Computed values

Formula & Space group & Case & Functional & Result \\
\hline
NbVW & Imma & - & PBEsol+DMFT & electronic heat capacity coefficient γ 3.918 mJ/(mol K²) \\
Ba3HfF10 & Cmcm & - & r2SCAN & isochoric heat capacity (50 K) 81 J/(mol K); isochoric heat capacity (100 K) 172 J/(mol K); isochoric heat capacity (200 K) 273 J/(mol K); isochoric heat capacity (298 K) 309 J/(mol K); isochoric heat capacity (600 K) 339 J/(mol K); isochoric heat capacity (1000 K) 346 J/(mol K) \\
tetragonal NbPt$_4$Rh$_4$ & I4/mmm & - & r2SCAN & energy above hull 0.0 meV/atom; cohesive energy 6.03 eV/atom; states at Fermi level 0.81 per eV per atom; unenhanced Sommerfeld coefficient 17.10 mJ/(mol K²); density 16.1 g/cm³; formation energy with spin-orbit coupling -0.357 eV/atom \\
trigonal IrLa$_2$ & P-3m1 & - & r²SCAN+rVV10 & energy above hull 53 meV/atom; cohesive energy 5.94 eV/atom; states at Fermi level 0.80 per eV per atom; unenhanced Sommerfeld coefficient 5.67 mJ/(mol K²); density 7.55 g/cm³; formation energy with spin-orbit coupling -0.562 eV/atom \\
tetragonal PtV & P4/mmm & - & PBEsol+DMFT & electronic heat capacity coefficient γ 4.434 mJ/(mol K²) \\
tetragonal Co$_2$CuTi$_3$ & P4/mmm & - & PBEsol+DMFT & electronic heat capacity coefficient γ 22.656 mJ/(mol K²) \\
cubic FeGa & Pm-3m & - & PBEsol+DMFT & electronic heat capacity coefficient γ 17.882 mJ/(mol K²) \\
orthorhombic Ca$_2$SnZn$_2$ & Cmmm & - & r2SCAN & energy above hull 65 meV/atom; cohesive energy 2.54 eV/atom; states at Fermi level 0.38 per eV per atom; unenhanced Sommerfeld coefficient 4.45 mJ/(mol K²); density 4.64 g/cm³; formation energy with spin-orbit coupling -0.465 eV/atom \\
Co5Ni3 & Cmmm & +0.75% uniaxial strain along [100] & PBEsol+DMFT & electronic heat capacity coefficient γ 165.28 mJ/(mol K²) \\
monoclinic NiO$_4$V & P2/c & at a pressure of 3 GPa & PBEsol+DMFT & electronic heat capacity coefficient γ 31.530 mJ/(mol K²) \\
CaCu2GaAl & Imm2 & - & r2SCAN & energy above hull 98 meV/atom; cohesive energy 3.54 eV/atom; states at Fermi level 0.45 per eV per atom; unenhanced Sommerfeld coefficient 5.25 mJ/(mol K²); density 5.01 g/cm³ \\
HoFe2B2 & I4/mmm & - & PBEsol+DMFT & electronic heat capacity coefficient γ 22.390 mJ/(mol K²) \\
triclinic CuO$_7$S$_2$ & P-1 & - & r2SCAN & isochoric heat capacity (50 K) 33 J/(mol K); isochoric heat capacity (100 K) 72 J/(mol K); isochoric heat capacity (200 K) 124 J/(mol K); isochoric heat capacity (298 K) 159 J/(mol K); isochoric heat capacity (600 K) 211 J/(mol K); isochoric heat capacity (1000 K) 233 J/(mol K) \\
rhombohedral Ir$_3$Sc$_2$Ti$_2$ & R-3m & ε_[1-100] = +1.5%, uniaxial & PBEsol+DMFT & electronic heat capacity coefficient γ 8.778 mJ/(mol K²) \\
orthorhombic Ba$_2$SbSn$_3$ & Fmmm & - & r2SCAN & energy above hull 111 meV/atom; cohesive energy 3.39 eV/atom; states at Fermi level 0.42 per eV per atom; unenhanced Sommerfeld coefficient 5.94 mJ/(mol K²); density 5.67 g/cm³; formation energy with spin-orbit coupling -0.656 eV/atom \\
BeCdSn2P4 & I-4 & - & r2SCAN & isochoric heat capacity (50 K) 45.6 J/(mol K); isochoric heat capacity (100 K) 91.2 J/(mol K); isochoric heat capacity (200 K) 149.6 J/(mol K); isochoric heat capacity (298 K) 172.8 J/(mol K); isochoric heat capacity (600 K) 192.0 J/(mol K); isochoric heat capacity (1000 K) 196.8 J/(mol K) \\